Computed values

According to rSCAN, delta′-NbN has a unit cell volume of 44.12 Å³ and a number of atoms in the cell of 4.
According to hybrid DFT (HSE06), BaRh2SnO6 (Cmcm) has a unit cell volume (Z = 4) of 610.4 Å³.
According to DFT (r2SCAN), InGeSb (P6_3mc) has a unit cell volume (Z = 2) of 158.8 Å³ and a volume per atom of 26.47 Å³.
According to hybrid DFT (HSE06), ZrSnO3 (P2_1/c) has a conventional cell volume of 570.8 Å³ and a number of formula units Z of 8.
According to DFT-LDA, ordered Ta0.25Nb0.75S2 (C2/m) has a unit cell volume of 422.9 Å³, a number of atoms in the cell of 24 and a volume per atom of 17.62 Å³.
According to DFT (PBEsol), Ge3Si (C2/m) has a unit cell volume of 352.3 Å³ and a number of atoms in the cell of 16.
At the HSE06+D3(BJ) level, P2S3 (Pmn2_1) shows a unit cell volume of 232.8 Å³, a number of formula units Z of 2 and a volume per atom of 23.28 Å³.
According to DFT (r2SCAN), La2PtSe (R-3m) has a unit-cell volume (hexagonal axes, 12 atoms) of 343.9 Å³.